Simulation summary

Within r²SCAN, orthorhombic CuLuPbS2Se (space group Cmcm) is found to have an energy above hull (E_hull) of 48 meV atom⁻¹, an energy of cohesion of 4.46 eV per atom, a ρ_calc of 7.34 g/cm^3 and a formation enthalpy with spin-orbit coupling of -1.170 eV per atom.
Within r2SCAN+SOC, holes in HgCdTe2 (space group R3m) (remark: The undoped crystal's own electrons and holes change the coefficient by 10 μV/K or more up to 10¹⁹ per cm³ at 300 K, up to 10¹⁹ at 600 K and up to 10²⁰ at 900 K, and the second set's often at heavier doping and lower temperature too. Those values, of which some even have their sign reversed, hang on the gap, and on giving electrons and holes the same relaxation time. r2SCAN can close a real gap. HSE06 gives these bands a gap of 0.32 eV) is found to have a Seebeck coefficient (1e+18 cm⁻³ doping, 600 K) of -50 μV K⁻¹, a Seebeck coefficient (1e+19 cm⁻³ doping, 600 K) of 122 μV K⁻¹, a Seebeck coefficient (1e+20 cm⁻³ doping, 600 K) of 162 μV K⁻¹ and a Seebeck coefficient (1e+21 cm⁻³ doping, 600 K) of 54 μV K⁻¹.
Within r²SCAN, Ba3SrGe2O8 (space group P-3m1) is found to have a Ge–O nearest-neighbor distance of 1.73 Å, a Ba–O nearest-neighbor distance of 2.39 Å and a Sr–O nearest-neighbor distance of 2.40 Å.
monoclinic AgCrSrTe3 (space group P2_1/m) was studied in r2SCAN+rVV10, where its ΔE to next VB (same spin) equals 0.13 eV.